Simulation summary

When HfW2O8 (hafnium tungsten oxide) (C2/c) is calculated with DFT-HSE06, the calculated VBM–CBM gap is 4.79 eV.

When the Ca-Mg-Rh-Sn compound Ca2MgRh2Sn3 (Cm) is calculated with DFT-r2SCAN, the single-crystal elastic constant C11 is 96.5 GPa, the single-crystal elastic constant C12 is 40.5 GPa, the single-crystal elastic constant C13 is 45.8 GPa, the single-crystal elastic constant C22 is 132 GPa, the single-crystal elastic constant C23 is 68.6 GPa and the single-crystal elastic constant C33 is 104 GPa.